At the r2SCAN meta-GGA level, Na₂PbHgCl₆ (R3) shows a lowest ω_opt(Γ) (< 0 if imaginary) of 51.27 1/cm, a one-third of the trace of the high-frequency dielectric tensor of 3.513, a n_∞ (orientational average) of 1.874 and a n_e − n_o of 0.008.